DFT results

Calculations on lithium zirconium chloride in R-3 with HSE06+BSE yield an exciton binding energy (lowest direct state) of 1.901 eV, a lowest bright exciton energy of 3.392 eV and a real part of the complex refractive index at 589 nm with excitonic effects of 1.946. With HSE06+BSE, we obtain for Ca2ScNbO6 in R-3 (lattice fixed to that of Sr2ScNbO6) an exciton binding energy (lowest direct state) of 0.872 eV, a lowest bright exciton energy of 4.154 eV and a real part of the complex refractive index at 589 nm with excitonic effects of 2.208. Calculations on cubic cadmium peroxide with HSE06+BSE yield an exciton binding energy (lowest direct state) of 0.754 eV. Calculations on Mg3Nb2O8 in R-3m (lattice fixed to that of Mg3V2O8) with HSE06+BSE yield an exciton binding energy (lowest direct state) of 1.772 eV, a lowest bright exciton energy of 4.680 eV and a real part of the complex refractive index at 589 nm with excitonic effects of 1.956. With G0W0+BSE, we obtain for Ba2GaNbO6 in Fm-3m an exciton binding energy (lowest direct state) of 1.016 eV and a real part of the complex refractive index at 589 nm with excitonic effects of 2.163. With HSE06+BSE, we obtain for AgBC4PN3 in R3m (uniaxial strain ∥ [11-20]: +1.2%) an exciton binding energy (lowest direct state) of 2.869 eV and a lowest bright exciton energy of 3.628 eV. With HSE06+BSE, we obtain for Na3MoO3F3 in R3 an exciton binding energy (lowest direct state) of 3.562 eV and a lowest bright exciton energy of 3.648 eV. With HSE06+BSE, we obtain for K2SbO3F in I4mm an exciton binding energy (lowest direct state) of 0.914 eV and a lowest bright exciton energy of 2.495 eV.